First-principles data

r²SCAN predicts that trigonal Ta2Ru in P-3m1 has a unit-cell volume of 97.86 Å³, a number of formula units Z of 2 and a volume per atom of 16.31 Å³.
r²SCAN predicts that orthorhombic Zr3Co2In2 in Cmmm has a unit cell volume (14 atoms) of 266.1 Å³.
r²SCAN gives Sc2B4O9 in C2 a unit cell volume (30 atoms) of 339.9 Å³ and a volume per atom of 11.33 Å³.
PBE+D3(BJ) predicts that tetradymite-type Sb2SeTe2 has a volume of the unit cell (hexagonal axes) of 445.1 Å³ and a number of atoms in the cell of 15.
r2SCAN+rVV10 predicts that cubic In2S3 in Ia-3 has a unit cell volume (80 atoms) of 1826 Å³.
r²SCAN gives monoclinic Al3B5N8 in Cm a volume of the unit cell of 241.2 Å³, a number of formula units Z of 2 and a volume per atom of 7.538 Å³.
r2SCANh predicts that tetragonal Sr7PdSn8O24 in P4mm has a cell volume V (40 atoms) of 530.4 Å³.
r²SCAN predicts that orthorhombic LiTiO2 in Pmmn has a volume of the unit cell of 72.32 Å³ and a number of formula units Z of 2.
SevenNet-l3i5 (machine-learned potential) gives Ru5Co in P-3m1 a volume of the conventional unit cell of 162.3 Å³ and a number of atoms in the cell of 12.
HISS predicts that tetragonal LuTiGe in P4/nmm has a unit-cell volume of 119.2 Å³ and a number of atoms in the cell of 6.
r²SCAN gives Rb3(CO3)F in R-3c a unit cell volume (hexagonal axes, Z = 6) of 898.6 Å³.
r²SCAN gives CePd3As2 in C2/m a cell volume V (36 atoms) of 660.6 Å³.
rVV10 predicts that triclinic CH7Ga3O in P-1 has a cell volume V of 347.0 Å³ and a number of formula units Z of 2.
HSE06+D3(BJ) predicts that trigonal HfTiS2Se2 in P-3m1 has a volume of the unit cell of 124.1 Å³ and a number of atoms in the cell of 6.
PBE gives fcc Cu a volume of the unit cell (4 atoms) of 48.30 Å³ and a volume per atom of 12.07 Å³.
r²SCAN predicts that rhombohedral CaHgO2 in R-3m has a cell volume (hexagonal axes) of 207.0 Å³ and a number of formula units Z of 3.
PBEsol gives monoclinic AgCuO in P21/m a cell volume of 176.1 Å³, a number of atoms in the cell of 12 and a volume per atom of 14.67 Å³.
r²SCAN predicts that tetragonal Ba2TiNbO6 in P4/mmm has a cell volume (Z = 1) of 133.1 Å³.
SevenNet-0 (machine-learned potential) predicts that tetragonal Fe3Ir4Ga in P4/mmm (remark: doubtful: it relaxed to a cell whose proportions differ from the given one's by over 8%) has a unit cell volume of 109.6 Å³ and a number of atoms in the cell of 8.
optB88-vdW predicts that Mg2La3Ga in Cmmm has a unit cell volume of 351.0 Å³, a number of atoms in the cell of 12 and a volume per atom of 29.25 Å³.
r2SCAN+rVV10 gives tetragonal LiBe2AlTe4 in I-4 a unit cell volume of 407.7 Å³ and a number of atoms in the cell of 16.
BEEF-vdW gives tetragonal Y4TiN5 in I4/m a unit cell volume (Z = 2) of 273.3 Å³.
PBEsol gives NbNO in I41md a cell volume V of 155.9 Å³ and a number of atoms in the cell of 12.
SevenNet-l3i5 (machine-learned potential) gives monoclinic CoPt2NiAl4 in Pm a conventional cell volume (Z = 1) of 107.7 Å³.